Simulation summary

the cubic CsF(110)/orthorhombic AlInN2(100) [wurtzite (11-20)] heterojunction was studied in r2SCAN+rVV10 with HSE06 band edges, where its valence band offset ΔEv (positive if lower in AlInN2) equals -3.65 eV and its conduction band offset ΔEc (positive if lower in AlInN2) equals 1.18 eV.

Migration of the Be interstitial in cubic BN in F-43m (zinc-blende, doubly positive) was studied in DFT (r2SCAN), where its Em (3D) equals 1.92 eV.

Conduction electrons in orthorhombic Mg2SSe2Zn in Cmc2_1 was studied in HSE06 + SOC, where its Seebeck coefficient α for a doping density of 1e+18/cm³ at room temperature equals -292 μV/K, its Seebeck coefficient α for a doping density of 1e+19/cm³ at room temperature equals -119 μV/K and its Seebeck coefficient α for a doping density of 1e+20/cm³ at room temperature equals -31 μV/K.

The (10-11) surface of TlYbS2 in R-3m (ending in half a plane of Tl over S) was studied in DFT (r2SCAN), where its shift of the outer Tl atoms toward the vacuum, relative to the slab midplane equals 0.22 Å.

Within DFT (r2SCAN), Mg2PtGaO6 in R3 is found to have a bulk modulus divided by modulus of rigidity of 2.30, a longitudinal wave velocity of 6.73 km/s, a transverse acoustic velocity of 3.53 km/s, an average speed of sound of 3.94 km/s, a Debye temperature θD of 541 K and a lower limit of lattice thermal conductivity of 1.6 W/m-K.

Within DFT (r2SCAN), monoclinic Ni3Zn9Zr in C2/m is found to have an ε1 at 633 nm of -4.2 and an ε2 at 633 nm of 17.

orthorhombic Ag2O2Pd in Immm was studied in DFT (r2SCAN), where its electric field gradient Vzz at Ag equals -10.0 ×10²¹ V/m², its EFG asymmetry parameter η at the Ag site equals 0.37, its electric field gradient Vzz at O equals -2.50 ×10²¹ V/m², its EFG asymmetry parameter η at the O site equals 0.57, its O quadrupolar coupling constant CQ (absolute value) equals 1.55 MHz and its highest-frequency O NQR line equals 0.440 MHz.

rhombohedral InSbTe2 in R3m was studied in r2SCAN+rVV10, where its DOS at EF with SOC equals 0.04 per eV per atom.

K2NaNbO8 in I-42m was studied in DFT (r2SCAN), where its directionally averaged hole effective mass (harmonic mean) equals 3.404 m_e.

Within DFT (r2SCAN), Y3AuS6 in P-1 (at 600 K) is found to have a lattice thermal conductivity along the a axis of 1.9 W/m-K, a b-direction phonon thermal conductivity kph of 2.3 W/m-K and a LTC along the c-axis of 1.6 W/m-K.

cubic Ir7Zn in Fm-3m was studied in DFT (r2SCAN), where its DOS at EF equals 0.75 per eV per atom.

Within DFT (r2SCAN), rhombohedral CuGePSe in R3m is found to have a bulk modulus K of 78 GPa.